At the DFT-r2SCAN level, monoclinic EuHf(AsO$_4$)$_2$ (C2, no. 5) shows a net moment of 0.00 μB/formula unit.
At the r2SCANh level, chalcopyrite TlCuS$_2$ shows a net moment of 0.00 μB/formula unit.
According to PBE+U, La2Mn2O7 (Cmc21) (remark: other calculations of this phase find no net moment) has a magnetic moment per formula unit of 6.00 μB.
At the r2SCAN+rVV10 level, cubic KTaO$_3$ (Pm$\bar{3}$m, no. 221) shows a net magnetic moment of 0.00 μB/formula unit.
According to DFT-r2SCAN, monoclinic SrZrO$_3$ (C2/c, no. 15) has a net moment of 0.00 μB/formula unit.
According to DFT-r2SCAN, olivine-type LiFeAsO$_4$ (remark: not the ground state) has a total magnetic moment of 4.00 μB per formula unit.
According to DFT-PBE, monoclinic K$_4$Ni$_8$Ga (C2/m, no. 12) (remark: another spin order may be lower) has a magnetic moment per formula unit of 3.37 μB.
According to GAM, CoBiO (R-3m) (remark: another spin order may be lower) has a total magnetic moment per formula unit of 2.84 μB.
At the DFT-r2SCAN level, orthorhombic MgCd$_5$Zn$_2$ (Amm2, no. 38) shows a total magnetic moment per formula unit of 0.00 μB.
According to optPBE-vdW, orthorhombic TiV$_2$Ta$_3$Ge$_3$ (Amm2, no. 38) (remark: another spin order may be lower) has a total spin moment per formula unit of 2.42 μB.
At the DFT-PBEsol level, LiSmS2 (R-3m) (remark: other calculations of this phase find no net moment) shows a magnetic moment of 5.0 μB/formula unit.
According to DFT-r2SCAN, hexagonal Ta$_2$Ni$_3$Al (P6$_3$/mmc, no. 194) has a total magnetization per formula unit of 2.33 μB.
At the r2SCAN+rVV10 level, Pu2BrCl4 (R-3m) shows a total spin moment per formula unit of 11.00 μB.
At the DFT-r2SCAN level, MgCdRe3N6 (R3) shows a net magnetic moment of 0.00 μB per formula unit.
At the r2SCAN+rVV10 level, monoclinic Zn$_8$B$_{12}$O$_{25}$ (Cm, no. 8) shows a total magnetic moment per formula unit of 0.00 μB.
According to r2SCAN+rVV10, tetragonal Cr$_2$NiPt$_5$ (I4/mmm, no. 139) (remark: another spin order may be lower) has a total spin moment of 7.17 μB per formula unit.
At the DFT-r2SCAN level, monoclinic LaLu$_5$Ru$_2$Rh$_2$ (Cm, no. 8) shows a total magnetic moment of 0.00 μB per formula unit.
According to r2SCAN+rVV10, orthorhombic InAl$_3$As$_4$ (Pmn2$_1$, no. 31) has a magnetic moment per formula unit of 0.00 μB.
At the DFT-r2SCAN level, orthorhombic SrCo$_2$O$_3$ (Cmmm, no. 65) (remark: doubtful; another spin order may be lower) shows a total spin moment of 2.67 μB/formula unit.
At the DFT-PBE level, CaNiAl3Si (Cmcm) shows a total magnetic moment of 0.00 μB per formula unit.
At the r2SCANh level, tetragonal MnO (I$\bar{4}$m2, no. 119) shows a total magnetic moment of 0.00 μB per formula unit.
At the HLE17 level, trigonal GeMn$_2$F$_6$ (P$\bar{3}$1m, no. 162) (remark: another spin order may be lower) shows a total magnetic moment of 10.00 μB per formula unit.
At the DFT-r2SCAN level, delta-TiH$_2$ (Fm$\bar{3}$m, no. 225) (remark: the magnetic order is undecided) shows a total magnetization per formula unit of 0.25 μB.
According to DFT-PBE, rhombohedral HfFeNO (R3m, no. 160) (remark: another spin order may be lower) has a magnetic moment of 3.0 μB/formula unit.
According to DFT-r2SCAN, monoclinic Ba$_2$AgAu$_2$ (C2/m, no. 12) has a magnetic moment per formula unit of 0.00 μB.
At the r2SCAN+rVV10 level, monoclinic MgHg$_2$Se$_3$ (Cc, no. 9) shows a net moment per formula unit of 0.00 μB.
According to r2SCAN+rVV10, Cs2SnGeI6 (Fm-3m) has a total magnetic moment per formula unit of 0.00 μB.
According to DFT-r2SCAN, tetragonal Nb$_3$VMn$_2$ (P4/mmm, no. 123) has a net magnetic moment of 0.00 μB per formula unit.
At the r2SCAN+D4 level, cubic TaSbO$_3$ (F$\bar{4}$3m, no. 216) shows a total spin moment of 0.00 μB/formula unit.
At the rMS-RPBEl level, NdRh₂B₂C (I4/mmm) (remark: another spin order may be lower) shows a net magnetic moment of 2.85 μB/formula unit.
At the r2SCAN+rVV10 level, KBaCrO₃I (P4/nmm) shows a magnetic moment of 0.00 μB/formula unit.
According to DFT-r2SCAN, orthorhombic Cs$_3$Au$_3$Sb$_2$ (Cmcm, no. 63) has a net moment per formula unit of 0.00 μB.